Simulation summary

We ran r²SCAN with spin–orbit coupling on Co2Pt3Zn (space group P4/mmm) and found that its orbital moments (spins along c, Co) is 0.096 μB. When CsCuCdS2 (space group Cmme) is calculated with HSE06, the energy of formation is -0.86 eV per atom. When Zr2Ag3 (space group P4/nmm) is calculated with r2SCAN, the energy of formation is -0.08 eV per atom. We ran r²SCAN with spin–orbit coupling on conduction electrons in orthorhombic Sc₂HfS₅ (space group #63) and found that its Seebeck coefficient at 300 K (doping 1e+18 per cm³) is -539 μV/K, its Seebeck coefficient at 300 K (doping 1e+19 per cm³) is -343 μV/K, its Seebeck coefficient at 300 K (doping 1e+20 per cm³) is -164 μV/K and its Seebeck coefficient at 300 K (doping 1e+21 per cm³) is -81 μV/K. We ran r2SCAN on tetragonal FeNi₆Pd (space group #123) and found that its site moments (Fe) is 3.12 μB and its site moments (Pd) is 0.19 μB. When trigonal BaOsTeO₆ (space group #149) is calculated with SCAN, the calculated gap between filled and empty levels is 0.548 eV. We ran G0W0 from r²SCAN, before the exciton on CaAl2O4 (space group C2221) and found that its calculated band gap by G0W0, before the exciton is 6.81 eV. We ran PBEsol on rhombohedral BaPdNiGa (space group #160) (remark: doubtful) and found that its Drude plasma energy (along c) is 2.267 eV.